* VHfSe3Te (space group Pm): PBEsol+DMFT Sommerfeld constant 34.158 mJ/(mol K²)
* Ba2SrSeO6 (space group Fm-3m, no. 225): r2SCAN meta-GGA heat capacity at constant volume (50 K) 51 J/(mol K), heat capacity at constant volume (100 K) 103 J/(mol K), heat capacity at constant volume (200 K) 165 J/(mol K), heat capacity at constant volume (298 K) 199 J/(mol K), heat capacity at constant volume (600 K) 234 J/(mol K), heat capacity at constant volume (1000 K) 244 J/(mol K)